Calculated properties

compound; symmetry; method; result
EuRhGe₃; No. 107; DFT (r2SCAN); "field gradient Vzz (Eu) 2.23 ×10²¹ V/m²; field gradient's asymmetry (Eu) 0.03; quadrupole coupling size (Eu) 48.6 MHz; highest NQR line (Eu) 14.6 MHz; field gradient Vzz (Rh) -1.83 ×10²¹ V/m²; field gradient's asymmetry (Rh) 0.03"
ordered Rb₀.₇₅K₀.₂₅TlCl₂; No. 166; r2SCAN+rVV10; "field gradient Vzz (Rb) 0.58 ×10²¹ V/m²; field gradient's asymmetry (Rb) 0.16; quadrupole coupling size (Rb) 1.88 MHz; highest NQR line (Rb) 0.943 MHz; field gradient Vzz (K) -0.22 ×10²¹ V/m²; field gradient's asymmetry (K) 0.00"
Pt2InGe; Pbcm; DFT (r2SCAN); "field gradient Vzz (In) -8.44 ×10²¹ V/m²; field gradient's asymmetry (In) 0.79; quadrupole coupling size (In) 158 MHz; highest NQR line (In) 24.9 MHz; field gradient Vzz (Ge) -6.18 ×10²¹ V/m²; field gradient's asymmetry (Ge) 0.72"
Ba2Cu3Ge5; Ibam; DFT (r2SCAN); "field gradient Vzz (Ba) 3.56 ×10²¹ V/m²; field gradient's asymmetry (Ba) 0.35; quadrupole coupling size (Ba) 20.3 MHz; highest NQR line (Ba) 10.4 MHz"